With r2SCAN+rVV10, we obtain for the (107) surface of In2Ge2Te [I41/amd] a surface energy σ of 0.7 J/m².
With BEEF-vdW, we obtain for the (100) surface of tetragonal La1 Si1 Zn3 [I4mm, #107] (4.2 Å thick layer) (remark: doubtful: it includes the strain energy of another functional's geometry) a surface energy σ of 1.1 J/m².
With r2SCAN meta-GGA, we obtain for the (110) surface of Fe5WSi4 [P4/mmm] (5.8 Å film) (remark: doubtful: it includes the strain energy of another functional's geometry) a surface energy σ of 2.5 J/m².
With r2SCAN meta-GGA, we obtain for the (111) surface of ZrW2 [Fd-3m] (ending in half a plane of W over Zr) a surface energy σ of 3.3 J/m².
With r2SCAN meta-GGA, we obtain for the (100) surface of cubic Ni7 Si1 [Fm-3m, #225] a surface energy σ of 2.5 J/m².
With r2SCAN+U, we obtain for the (221) surface of orthorhombic B3 Co1 La1 O7 [Cmme, #67] (top layer 2 O, then B) a surface energy σ of 1.0 J/m².
With r2SCAN meta-GGA, we obtain for the (010) surface of monoclinic Hf1 O1 Zr1 [P2_1/c, #14] a surface energy σ of 1.9 J/m².
Calculations on the (11-2) surface of monoclinic I2 Te2 Th1 [C2/m, #12] (top layer TeI, then Th) with r2SCAN+rVV10 yield a surface energy σ of 0.2 J/m².
With r2SCAN meta-GGA, we obtain for the (110) surface of cubic Fe1 Mn3 Ti4 [Im-3m, #229] a surface energy σ of 2.0 J/m².
With r2SCAN meta-GGA, we obtain for the (112) surface of LiCu3 [I4/mmm] a surface energy σ of 1.2 J/m².
With r2SCAN+rVV10, we obtain for the (010) surface of Co2GeSe [Pmc21] a surface energy σ of 1.3 J/m².
Calculations on the (10-17) surface of rhombohedral C3 Hf2 Ta2 [R-3m, #166] with r2SCAN meta-GGA yield a surface energy σ of 2.1 J/m².